Simulation summary

* Ta2Sn (I4/mmm): AM05 volume per atom 19 Å3/atom
* YAl3O6 (C2/c), T = 300 K: r2SCAN median free path of the heat carriers 37 nm, median group velocity of heat-carrying phonons 4.3 km s⁻¹, median phonon scattering time for heat-carrying modes 7.7 ps
* SO2 (P212121), at a pressure of 4 GPa: r2SCAN+D3(BJ) maximum distance from O to its first-shell neighbors 1.449 Å, relative change in volume ΔV/V_0 -19.40 %
* Rb5GaCl6 (C2/m): r2SCAN+rVV10 average net Bader charge per Rb atom 0.85 e, average net Bader charge per Ga atom 0.73 e, average net Bader charge per Cl atom -0.83 e
* amorphous C70Si30 at 2.154 g/cm³: r2SCAN+rVV10 (remark: a learned potential made the glass) 300 K min. thermal conductivity (Cahill-Pohl) 1.4 W/m-K, Cahill-Pohl lower limit to the thermal conductivity at high T 2.1 W/m-K, longitudinal sound velocity 9.44 km s⁻¹, transverse sound velocity v_t 5.56 km s⁻¹
* NaZnUN3 (P21/m): r2SCAN average Bader volume of Na 8.7 Å³, average Bader volume of Zn 12.4 Å³, average Bader volume of U 15.7 Å³, average Bader volume of N 15.9 Å³
* AgAuSn (F-43m): PBEsol D(E) averaged from about 0.2 eV below to about 0.2 eV above E_F 0.369 states/eV per atom, average v_F 11.15 10⁵ m/s
* NbZr3SnO10 (R3m): SCAN+rVV10 computed E_g 0.0 eV